Computed values

Sc4NiGe8 [Pmm2] by DFT-r2SCAN -> volume of the conventional unit cell 231.0 Å³, number of atoms in the cell 13
LuCo2Ge2 [Fmmm] by DFT-HSE06 -> volume of the conventional unit cell 300.4 Å³, number of atoms in the cell 20
BaSrW2O8 [I-4] by sX-LDA -> volume of the conventional unit cell 354.2 Å³, number of atoms in the cell 24
NiTcO2 [C2/m] by r2SCAN+U -> volume of the conventional unit cell 177.6 Å³, number of atoms in the cell 16
La5Ge3 [P63/mcm] by DFT-r2SCAN -> volume of the conventional unit cell (16 atoms) 490.9 Å³
MgHgGe2As4 [I-4] by PET-OMAD-S (machine-learned potential) -> volume of the conventional unit cell (16 atoms) 397.3 Å³
Na2VCl6 [R-3] by r2SCAN+rVV10 -> volume of the conventional unit cell (hexagonal axes, 27 atoms) 626.7 Å³
Pd9InSn2 [P4/mmm] by SevenNet-0 (machine-learned potential) -> volume of the conventional unit cell (12 atoms) 198.8 Å³
Cs2PtXe [Fm-3m] by r2SCAN+rVV10 -> volume of the conventional unit cell (16 atoms) 631.0 Å³
YRu2Si2 [Fmmm] by r2SCAN+rVV10 -> volume of the conventional unit cell 328.3 Å³, number of formula units Z 4, volume per atom 16.42 Å³
CeBC [I4mm] by PET-OMat-S (machine-learned potential) -> volume of the conventional unit cell (6 atoms) 95.19 Å³, volume per atom 15.87 Å³
GaAlN2 [P3m1] by PET-OMAD-S (machine-learned potential) -> volume of the conventional unit cell 43.72 Å³, number of atoms in the cell 4